Computed values

DFT-HSE06 predicts that substitutional Ge on the La site adjacent to substitutional Ge on the La site (Ge_La–Ge_La) in hexagonal La2O3 has a spin magnetic moment in the +2 charge state of 0 Bohr magnetons, a spin magnetic moment in the 0 charge state of 0 Bohr magnetons and a spin magnetic moment in the -2 charge state of 0 Bohr magnetons.

DFT-HSE06 gives interstitial Na adjacent to substitutional Hf on the Si site (Na_i–Hf_Si) in quartz (SiO2) (P3_221) a spin magnetic moment in the +1 charge state of 0 Bohr magnetons.

DFT-HSE06 predicts that interstitial H adjacent to substitutional N on the As site (H_i–N_As) in zincblende GaAs has a spin magnetic moment in the +1 charge state of 0 Bohr magnetons and a spin magnetic moment in the 0 charge state of 1 Bohr magnetons.

DFT-HSE06 gives Al on Si's site next to N on C's site in 4H-SiC (P63mc) a spin magnetic moment in the 0 charge state of 0 Bohr magnetons.